First-principles data

| Formula | Space group | Functional | Direct absorption edge (α = 1 μm⁻¹) [eV] | Calculated absorption onset relative to the band gap [eV] | Direct absorption edge (α = 10 μm⁻¹) [eV] | α_dir(589 nm) [per μm] | Maximum theoretical PV efficiency for a 0.5-micrometer-thick absorber (direct absorption only) [%] |
|---|---|---|---|---|---|---|---|
| CsAlAs2O7 | P-1 | r2SCAN shifted to the HSE06 gap | 5.96 | 0.53 | 6.62 | 0.00 | 0.0 |